Computed values

Q: What does r²SCAN give for YNi2Al2 (I4/mmm)?
A: The σ_abs/V for a small spherical nanoparticle in water at λ = 400–700 nm is 23 μm²/μm³ and the σ_abs/V for a small spherical nanoparticle in water at λ = 700–1350 nm is 5.2 μm²/μm³.

Q: What does r²SCAN give for Ca2AgSn (Fm-3m)?
A: The CIE L* is 75, the a* coordinate in CIELAB color space is 3, the CIELAB yellow-blue coordinate b* is -4 and the CIELAB chroma is 5.

Q: What does r²SCAN+rVV10 and r²SCAN give for MgZn2Te3 (Cc)?
A: The largest thickness-shear coupling k² is 0.0 %, the largest thin-film piezoelectric coefficient e_31,f is 0.03 C/m2 and the highest piezoelectric harvester figure of merit is 0 GPa.

Task: estimate the HSE06 result for Ni2AuSn2 (P3m1) (under 12 GPa).
Answer: lowest zone-center optical phonon frequency (negative if imaginary) 89.67 cm^-1

Task: estimate the r²SCAN+U result for Ce2Ti2SiO9 (C2/m).
Answer: pressure coefficient of the band gap dE_g/dP -31.4 meV/GPa, calculated hydrostatic deformation potential of the gap (dE_g/dlnV) 4.66 eV, calculated slope of the minimum direct gap vs. ln(V/V_0) 4.61 eV, logarithmic derivative of the magnetic moment with respect to volume 0.09 and bulk modulus 148 GPa

Task: estimate the r²SCAN with HSE06 band edges result for La on Sr's site in Sr2GaNbO6 (I4/m) (remark: further charges may be stable).
Answer: PL band width W(300 K) for hole capture by the 0 state 0.65 eV

Q: What does r²SCAN+U give for K2CdNp3O12 (P-1)?
A: The volume per atom is 18.9 A^3/atom.

Task: estimate the r²SCAN+rVV10 with HSE06 band edges result for Fm-3m Rb2O(110) on P-4m2 Ga2AsP(100) [zincblende (110)].
Answer: valence band discontinuity ΔE_v (positive if higher in Rb2O) 0.43 eV and conduction band discontinuity ΔE_c (positive if higher in Rb2O) 1.41 eV

Q: What does PBE+U give for K2Ta4V2O13 (C2/m)?
A: The net magnetization is 0.00 μB per atom.

Q: What does r²SCAN give for FePd4Au3 (P4/mmm)?
A: The worst-axis ρ_0λ is 17.0 ×10⁻¹⁶ Ω m² and the degree of spin polarization of the current is 31 %.

Q: What does r²SCAN give for K2NaRuF6 (P21/c)?
A: The root-mean-square displacement of K along one axis at 298 K is 0.154 Å, the root-mean-square displacement of Na along one axis at 298 K is 0.105 Å, the root-mean-square displacement of Ru along one axis at 298 K is 0.085 Å and the root-mean-square displacement of F along one axis at 298 K is 0.153 Å.

Task: estimate the r²SCAN result for Mg2NbPd8 (C2/m).
Answer: ε′(633 nm) -0.21 and imaginary permittivity ε″ at 633 nm 34

Q: What does r²SCAN give for MgMnHfSe4 (Imma)?
A: The root-mean-square displacement of Mg along one axis at 0 K is 0.060 Å, the root-mean-square displacement of Mn along one axis at 0 K is 0.056 Å, the root-mean-square displacement of Hf along one axis at 0 K is 0.037 Å and the root-mean-square displacement of Se along one axis at 0 K is 0.044 Å.

Task: estimate the r²SCAN result for La8Co3Rh (Cm) (remark: metallic, and in good metals electrons carry most of the heat).
Answer: Pugh's ductility index (B/G) 2.21, longitudinal acoustic velocity 2.94 km s⁻¹, transverse sound velocity 1.56 km s⁻¹, Debye-averaged speed of sound 1.74 km s⁻¹, θ_D 161 K and minimal lattice thermal conductivity (k_min) 0.33 W/mK

Task: estimate the r²SCAN result for amorphous Fe45Co28Al15Zr12 (at.%) (remark: a learned potential made the glass).
Answer: phonon heat capacity C_v(500 K) in the harmonic approximation 0.426 J/g·K and phonon heat capacity C_v(600 K) in the harmonic approximation 0.431 J/g·K

Q: What does r²SCAN+rVV10 give for ScSI (Pmmn)?
A: The net magnetization is 0.00 μB per atom.